First-principles data

[r2SCAN+rVV10 with HSE06 band edges] C21H14BrClN2 (#2), Cl vacancy (V_Cl), in equilibrium with the host's decomposition products (remark: further charges may be stable): formation energy (EF = Eg/2) = 1.21 eV
[r2SCAN+rVV10 with HSE06 band edges] 3R-gallium(II) selenide, substitutional I impurity at the Se site (I_Se), Wyckoff site 3a, (x, y, z) = (0, 0, 0.29), atomic chemical potentials minimizing the defect formation energy: formation energy (EF = Eg/2) = 1.43 eV
[r2SCAN+rVV10 with HSE06 band edges] Sr2ZnSbP (#11), substitutional O impurity at the P site (O_P), defect formation energy minimized over growth conditions: formation energy (EF = Eg/2) = 1.41 eV
[r2SCAN with HSE06 band edges] BaAgP3O9 (#19), substitutional F impurity at the O site (F_O), Wyckoff site 4a, (x, y, z) = (0.12, 0.8, 0.89), atomic chemical potentials minimizing the defect formation energy: formation energy (EF = Eg/2) = 1.90 eV
[r2SCAN with HSE06 band edges] Ca11Al14O32 (#5), substitutional La impurity at the Ca site (La_Ca), growth environment most conducive to this defect, lattice site 4c (0.13, 0.36, 0.39) (remark: further charges may be stable): formation energy (EF = Eg/2) = -1.20 eV
[r2SCAN with HSE06 band edges] Li8Ta2O9 (P-1), O vacancy, site 2i at 0.42 0.36 0.06, in the growth that favours it most: formation energy (EF = Eg/2) = -0.76 eV
[r2SCAN with HSE06 band edges] Zn2SeS (#115), antisite S on the Zn sublattice (S_Zn), defect formation energy minimized over growth conditions: formation energy (EF = Eg/2) = 2.45 eV
[r2SCAN+rVV10 with HSE06 band edges] CaAgSbTe3 (#11), antisite Ag on the Ca sublattice (Ag_Ca), defect formation energy minimized over growth conditions: formation energy (EF = Eg/2) = -0.24 eV
[r2SCAN with HSE06 band edges] Mg2AsN3 (#36), antisite Mg on the As sublattice (Mg_As), in equilibrium with the host's decomposition products: formation energy (EF = Eg/2) = 3.87 eV
[r2SCAN with HSE06 band edges] CdSiAsP (#9), Si vacancy (V_Si), defect formation energy minimized over growth conditions: formation energy (EF = Eg/2) = 2.30 eV
[r2SCAN with HSE06 band edges] CdZn4Se4S (Imm2), Co on Zn's site, site 4d at 0 0.4 0.02, in the growth that favours it most: formation energy (EF = Eg/2) = 0.13 eV
[r2SCAN with HSE06 band edges] Ba2ZnN2 (I4/mmm), Ba vacancy, in the growth that favours it most (remark: further charges may be stable): formation energy (EF = Eg/2) = 3.54 eV
[r2SCAN with HSE06 band edges] ScInS2 (#166), substitutional Pm impurity at the In site (Pm_In), defect formation energy minimized over growth conditions (remark: further charges may be stable): formation energy (EF = Eg/2) = 1.29 eV
[r2SCAN+rVV10 with HSE06 band edges] C18H32CdN6O8 (C2), Cl on O's site, site 4c at 0.07 0.29 0.31, in equilibrium with the phases into which the crystal would decompose: formation energy (EF = Eg/2) = 2.89 eV
[r2SCAN with HSE06 band edges] BaSc2Si3O10 (#11), substitutional Zr impurity at the Sc site (Zr_Sc), defect formation energy minimized over growth conditions: formation energy (EF = Eg/2) = -0.52 eV
[r2SCAN with HSE06 band edges] Li4P2S6 (lithium hexathiohypodiphosphate) (#164), substitutional O impurity at the S site (O_S), 6i, frac. coords. 0.11 0.89 0.74, growth conditions minimizing the defect's E_form (remark: further charges may be stable): formation energy (EF = Eg/2) = 0.72 eV
[r2SCAN+rVV10 with HSE06 band edges] Cd4SeS3 (#160), substitutional vanadium impurity at the Cd site, Wyckoff site 3a, (x, y, z) = (0, 0, 0), atomic chemical potentials minimizing the defect formation energy: formation energy (EF = Eg/2) = 0.72 eV
[r2SCAN+rVV10 with HSE06 band edges] CdZnSe2 (P-4m2), Li on Zn's site, in the growth that favours it most: formation energy (EF = Eg/2) = 0.14 eV
[r2SCAN+rVV10 with HSE06 band edges] Ag2ZnSiTe4 (#82), antisite Zn on the Ag sublattice (Zn_Ag), Wyckoff site 2a, (x, y, z) = (0, 0, 0), atomic chemical potentials minimizing the defect formation energy (remark: further charges may be stable): formation energy (EF = Eg/2) = 0.76 eV
[r2SCAN with HSE06 band edges] Zn5TeSe4 (#119), antisite Te on the Zn sublattice (Te_Zn), at (0, 0, 0.19), Wyckoff 4e, for the growth condition that minimizes the defect's E_f (remark: further charges may be stable): formation energy (EF = Eg/2) = 2.16 eV
[r2SCAN with HSE06 band edges] IrV3O9 (#15), antisite vanadium on the Ir sublattice, defect formation energy minimized over growth conditions (remark: further charges may be stable): formation energy (EF = Eg/2) = 0.03 eV
[r2SCAN+rVV10 with HSE06 band edges] Na4HgP2 (#166), substitutional O impurity at the P site (O_P), defect formation energy minimized over growth conditions (remark: further charges may be stable): formation energy (EF = Eg/2) = 2.64 eV
[r2SCAN with HSE06 band edges] alpha-quartz-type gallium orthoarsenate, substitutional Cr impurity at the Ga site (Cr_Ga), defect formation energy minimized over growth conditions: formation energy (EF = Eg/2) = 0.90 eV
[r2SCAN with HSE06 band edges] ZnAlON (Pmc21), O vacancy, in equilibrium with the phases into which the crystal would decompose (remark: further charges may be stable): formation energy (EF = Eg/2) = 2.46 eV